DFT results

r²SCAN+rVV10 gives a bilayer with HfNCl on top of In2Se3-oct a binding energy between the layers of 12.2 meV/Å^2, a van der Waals gap of 3.45 Å and a dipole-induced potential step at the interface of -0.0887 eV.
r²SCAN+SOC predicts that holes in ScZn3P3 (P63/mmc) (remark: The undoped crystal's own electrons and holes change the coefficient by 10 μV/K or more up to 10¹⁹ per cm³ at 600 K and up to 10²⁰ at 900 K, and the second set's often at heavier doping and lower temperature too. Those values hang on the gap, and on giving electrons and holes the same relaxation time. r2SCAN usually makes a gap too narrow) has a Seebeck coefficient α for a doping density of 1e+18/cm³ at 600 K of 62 μV K⁻¹, a Seebeck coefficient α for a doping density of 1e+19/cm³ at 600 K of 212 μV K⁻¹, a Seebeck coefficient α for a doping density of 1e+20/cm³ at 600 K of 145 μV K⁻¹ and a Seebeck coefficient α for a doping density of 1e+21/cm³ at 600 K of 65 μV K⁻¹.